First-principles data

- HfRuSi [P-62m]: DFT (r2SCAN) unit cell volume (9 atoms) 139.6 Å³
- As₂B₅NP₂ [R3m, #160]: DFT-PBEsol unit cell volume (hexagonal axes) 337.6 Å³, number of formula units Z 3
- hcp copper: PET-OMat-S (machine-learned potential) volume of the conventional unit cell (2 atoms) 23.61 Å³
- zinc selenide: DFT-PBE conventional cell volume (8 atoms) 188.5 Å³
- BeCd₃S₂Te₂ [R3m, #160]: PET-OMAD-S (machine-learned potential) unit cell volume (hexagonal axes, 24 atoms) 628.0 Å³
- NiW₂ [Fm3̄m, #225]: RPBE cell volume V 196.2 Å³, number of atoms in the cell 12, volume per atom 16.35 Å³
- AlFe₂Mo [I4/mmm, #139]: PET-OMat-S (machine-learned potential) unit cell volume 99.75 Å³, number of atoms in the cell 8
- Ge₂Li₃Pd₂Zn [P4̄m2, #115]: DFT (r2SCAN) unit cell volume 111.0 Å³, number of formula units Z 1, volume per atom 13.87 Å³